Calculated properties

Crystal, Space group, System, Functional, Remark, Result
Zr2Zn2C, R-3m, -, DFT-r2SCAN, -, elastic constant (C11) 220 GPa; elastic constant (C12) 56.9 GPa; elastic constant (C13) 81.9 GPa; elastic constant (C33) 93.8 GPa; elastic constant (C44) 71.3 GPa; elastic constant (C14) 19.1 GPa
monoclinic Nb4Pt, "C2/m, no. 12", -, DFT-r2SCAN, -, plasma frequency 4.78 eV; rms Fermi velocity 4.43 ×10⁵ m/s; resistivity times mean free path 10.2 ×10⁻¹⁶ Ω m²; lowest plasma frequency 4.56 eV; highest plasma frequency 5.13 eV; resistivity times mean free path along best axis 8.87 ×10⁻¹⁶ Ω m²
tetragonal ScRh4Sn6, "I-42m, no. 121", -, DFT-r2SCAN, -, "electrons per atom (filled shells, Sn 5p) 2.6; band centre from the Fermi level (filled shells, Sn 5p) -3.61 eV"
tetragonal MnFeAs, P4/nmm, "(110) surface, ending in half a plane of Fe over MnAs", DFT-r2SCAN, -, moment within spheres of topmost atoms (Fe) 2.78 μB; moment within spheres of topmost atoms (Mn) 3.99 μB
orthorhombic diarsenic pentoxide, -, -, DFT-r2SCAN, -, "rms displacement at 298 K (As, a) 0.059 Å; rms displacement at 298 K (As, b) 0.063 Å; rms displacement at 298 K (As, c) 0.062 Å; rms displacement at 298 K (O, a) 0.094 Å; rms displacement at 298 K (O, b) 0.081 Å; rms displacement at 298 K (O, c) 0.090 Å"
trigonal CrPaZrO6, "P-31c, no. 163", -, DFT-HSE06, -, calculated least direct gap 3.58 eV; calculated band gap with spin-orbit coupling 3.54 eV
monoclinic magnesium dimolybdate (MgMo2O7), "P21/c, no. 14", "neutral vacancy on the O sublattice, site 4e at 0.2 0.62 0.91, O-rich", DFT-r2SCAN, -, unrelaxed formation energy 5.34 eV; change of net moment 0.0 μB
triclinic BaAg2SiSe3S, "P1, no. 1", -, r²SCAN and r²SCAN+rVV10, signs depend on the cell's orientation, Pockels coefficient (r62) 1.04 pm/V; Pockels coefficient (r31) 0.87 pm/V; Pockels coefficient (r12) 0.79 pm/V; Pockels coefficient (r13) -0.77 pm/V; Pockels coefficient (r33) 0.75 pm/V; Pockels coefficient (r61) 0.55 pm/V
triclinic NaFeHfS3, "P-1, no. 2", -, DFT-r2SCAN, -, hole mass (at 2° from [1−11]) 1.1 m_e; hole mass (at 10° from [1−1−1]) 11 m_e
Nb2Ga0.25Sn0.75C, P63/mmc, random alloy, DFT-r2SCAN, -, formation energy -0.51 eV/atom
tetragonal Ca5Ni2Sb, "I4/mcm, no. 140", -, DFT-r2SCAN, -, shear modulus 19.8 GPa; Young's modulus 50.6 GPa; Poisson ratio 0.28; density 3.38 g/cm³; hydrostatic bulk modulus 37.3 GPa; universal anisotropy index 0.89
MnP-type PtGe, Pnma, -, rev-vdW-DF2, -, density of states within about 0.4 eV of the Fermi level 0.287 states/eV per atom